First-principles data

crystal	functional	remark	result
amorphous ZrO₂/crystalline IrRe interface, with 7 interfacial O atoms per nm²	r²SCAN with HSE06 band edges	a learned potential made the glass; doubtful	hole barrier height 2.545 eV
amorphous SiO₂/Ca interface	r²SCAN with HSE06 band edges	a learned potential made the glass; doubtful	hole barrier height 6.21 eV
crystalline Ir on amorphous ZrO2 with 7 O/nm² between them	r²SCAN with HSE06 band edges	a learned potential made the glass; doubtful	hole barrier height 2.138 eV
crystalline AlMo on amorphous HfO2 with 4.5 O/nm² between them	r²SCAN with HSE06 band edges	a learned potential made the glass; doubtful	hole barrier height 4.09 eV
amorphous HfO₂/crystalline Mo interface, with 7 interfacial O atoms per nm²	r²SCAN with HSE06 band edges	a learned potential made the glass; doubtful	hole barrier height 3.40 eV
amorphous Al₂Zn₂O₅/4H-SiC	r²SCAN with hybrid band edges	a learned potential made the glass	hole barrier from 4H-SiC into Al₂Zn₂O₅ 2.688 eV
amorphous ZrO₂/crystalline V₃TaC₄ interface, with 7 interfacial O atoms per nm²	r²SCAN with HSE06 band edges	a learned potential made the glass; doubtful	hole barrier height 3.855 eV
amorphous SiO₂/LaSb interface	r²SCAN with HSE06 band edges	a learned potential made the glass; doubtful	hole barrier height 6.116 eV
amorphous HfSiO₄/CdY interface	r²SCAN with HSE06 band edges	a learned potential made the glass; doubtful	hole barrier height 5.11 eV
amorphous ZrO₂/largely disordered Cd₃Hf interface, with 4.5 interfacial O atoms per nm²	r²SCAN with HSE06 band edges	a learned potential made the glass; doubtful	hole barrier height 4.055 eV
crystalline OsTi on amorphous Al2O3	r²SCAN with HSE06 band edges	a learned potential made the glass; doubtful	hole barrier height 4.162 eV
amorphous ZrO₂/Rh₃Hf interface	r²SCAN with HSE06 band edges	a learned potential made the glass; doubtful	hole barrier height 3.504 eV
amorphous Al0.8Sc0.2O1.5 on GaN	r²SCAN with hybrid band edges	a learned potential made the glass	hole barrier from GaN into Al₀.₈Sc₀.₂O₁.₅ 1.115 eV
FeNi on amorphous Al2O3	r²SCAN with HSE06 band edges	a learned potential made the glass; doubtful	hole barrier height 3.99 eV
amorphous Nb₀.₉Zr₀.₁O₂.₄₅/GaN	r²SCAN with hybrid band edges	a learned potential made the glass	hole barrier from GaN into Nb₀.₉Zr₀.₁O₂.₄₅ 1.379 eV
amorphous Mg₀.₆Ti₀.₄O₁.₄/GaN	r²SCAN with hybrid band edges	a learned potential made the glass	hole barrier from GaN into Mg₀.₆Ti₀.₄O₁.₄ 1.359 eV
crystalline TaAlC2 on amorphous HfO2 with 7 O/nm² between them	r²SCAN with HSE06 band edges	a learned potential made the glass; doubtful	hole barrier height 4.221 eV
W3Al on amorphous Al2O3	r²SCAN with HSE06 band edges	a learned potential made the glass; doubtful	hole barrier height 4.546 eV
amorphous Sr₀.₉Ta₀.₁O₁.₁₅/4H-SiC	r²SCAN with hybrid band edges	a learned potential made the glass	hole barrier from 4H-SiC into Sr₀.₉Ta₀.₁O₁.₁₅ 1.684 eV
amorphous SiO₂/1L-MoS₂	r²SCAN with hybrid band edges	a learned potential made the glass; this method failed its lab check	hole barrier from MoS₂ into SiO₂ 4.207 eV
amorphous Al₂O₃/MoZr interface	r²SCAN with HSE06 band edges	a learned potential made the glass; doubtful	hole barrier height 4.592 eV
amorphous P₀.₅Sc₀.₅O₁.₇₁N₀.₁₉/4H-SiC	r²SCAN with hybrid band edges	a learned potential made the glass	hole barrier from 4H-SiC into P₀.₅Sc₀.₅O₁.₇₁N₀.₁₉ 1.657 eV
amorphous SiN₀.₁₉O₁.₇₁/GaN	r²SCAN with hybrid band edges	a learned potential made the glass	hole barrier from GaN into SiN0.19O1.71 1.538 eV
amorphous HfSiO₄/crystalline Al interface	r²SCAN with HSE06 band edges	a learned potential made the glass; doubtful	hole barrier height 4.817 eV